Computed values

PBEsol run on Rb2NaRhF6 [Fm-3m] finished: softest optical mode frequency at q = 0 (negative if unstable) = 63.04 1/cm